Calculated properties

* Ba3Ni2O6 in I4/mmm, tetragonal: DFT-LDA magnetization M 0.13 μ_B/atom